Hg$_2$BeTe$_3$ [Cmc2$_1$]
functional: HSE06, with r2SCAN's spin-orbit correction
calculated energy gap of the cell's light-absorbing material: 0.91 eV

MgZn$_4$Te$_4$Se [R3m], light: 520, lifetime: 1, gap: HSE06, bands: semilocal
functional: HSE06, with r2SCAN's spin-orbit correction
calculated energy gap of the cell's light-absorbing material: 2.17 eV